Calculated properties

Within DFT (r2SCAN), SrAsO₃ (P1) is found to have an elastic modulus c24 of -5.4 GPa, an elastic modulus c25 of -2.4 GPa, an elastic modulus c26 of 5.9 GPa, an elastic modulus c34 of -12.4 GPa, an elastic modulus c35 of 3.7 GPa and an elastic modulus c36 of -3.0 GPa.

Within r2SCAN+U, Sr3CoRhO6 (C2/c) is found to have an incompressibility of 116 GPa.

Within hybrid DFT (HSE06), Pd3CuAgSb (Pmma) (2 + 2 superlattice) is found to have a volume per atom of 16 Å³/atom.

Ba₂LiNaH₆ (Fm3̄m) was studied in DFT (r2SCAN), where its electron DOS effective mass equals 0.90 m_e, its effective density of states at the conduction band edge at 300 K equals 2.1e+19 per cm³, its energy distance from the lowest conduction band to the next equals 0.34 eV, its hole eff. mass equals 0.57 m_e, its DOS effective mass m*_DOS (holes) equals 1.2 m_e and its effective density of states for holes at T = 300 K equals 3.1e+19 per cm³.

Ca₃Sb₂Te₂S₄ (R3̄m) was studied in r2SCAN+rVV10, where its incompressibility equals 41 GPa.

Within G0W0@HSE06, Na2ZnH2O (Cmc21) is found to have a minimum direct G0W0 band gap (HSE06 starting point) of 5.86 eV and a smallest vertical gap relative to the band gap E_g, both from HSE06-based G₀W₀ of 0.07 eV.

MnTi₆Ge₂ (P6̄2m) was studied in DFT (r2SCAN), where its real part of the relative permittivity at 633 nm equals -0.27 and its optical dielectric constant (imaginary part, 633 nm) equals 20.

the Hg₀.₃₇₅Zn₀.₃₇₅Cd₀.₂₅S₀.₁₂₅Se₀.₅₆₂₅Te₀.₃₁₂₅/CdSe heterojunction on a (001) GaSb substrate was studied in HSE06 + spin-orbit coupling, where its CBO (CdSe − Hg₀.₃₇₅Zn₀.₃₇₅Cd₀.₂₅S₀.₁₂₅Se₀.₅₆₂₅Te₀.₃₁₂₅) equals 0.158 eV, its VBO (Hg₀.₃₇₅Zn₀.₃₇₅Cd₀.₂₅S₀.₁₂₅Se₀.₅₆₂₅Te₀.₃₁₂₅ − CdSe) equals 0.490 eV, its calculated band gap E_g of Hg₀.₃₇₅Zn₀.₃₇₅Cd₀.₂₅S₀.₁₂₅Se₀.₅₆₂₅Te₀.₃₁₂₅ equals 0.741 eV and its calculated band gap E_g of CdSe equals 1.388 eV.